{"compound": "Mn3MoO6", "space_group": "R-3", "method": "r2SCAN meta-GGA", "onset of strong absorption (10 per μm) [eV]": 0.599, "refractive index at 193 nm": 2.122}
{"compound": "P2S3 (diphosphorus trisulfide)", "space_group": "Pnma", "method": "r2SCAN+D3(BJ)", "onset of strong absorption (10 per μm) [eV]": 1.839, "refractive index at 193 nm": 1.626, "extinction coefficient at 193 nm": 1.822}